Computed values

Q: What does r²SCAN give for Ba2HoTaO6 (I4/m)?
A: The cell volume (20 atoms) is 299.6 Å³.

Task: estimate the r²SCAN result for tetragonal YLuTa2O8 (I-4, tetragonal).
Answer: cell volume (24 atoms) 291.5 Å³

Task: estimate the r²SCAN result for RbIBr6 (R-3m).
Answer: cell volume (hexagonal axes, Z = 3) 932.0 Å³

Task: estimate the GGA-PBEsol result for rhombohedral Ba6MgZnO8 (R32, rhombohedral).
Answer: cell volume (hexagonal axes) 873.5 Å³, number of formula units Z 3 and volume per atom 18.20 Å³

Task: estimate the r²SCAN result for tetragonal Y6In3O2 (I4/mmm, tetragonal).
Answer: cell volume (Z = 2) 541.5 Å³

Task: estimate the PET-MAD-S 1.6 (machine-learned potential) result for trigonal MgHg7SSe7 (P3m1, trigonal).
Answer: cell volume 462.6 Å³ and number of atoms in the cell 16

Task: estimate the SevenNet-l3i5 (machine-learned potential) result for rhombohedral PbIrF6 (R-3, rhombohedral) (remark: doubtful: it relaxed to a cell whose proportions differ from the given one's by over 8%).
Answer: cell volume (hexagonal axes, 24 atoms) 441.4 Å³ and volume per atom 18.39 Å³

Q: What does MACE-MPA-0 (machine-learned potential) give for VAlO3 (R-3)?
A: The cell volume (hexagonal axes) is 289.2 Å³, the number of formula units Z is 6 and the volume per atom is 9.639 Å³.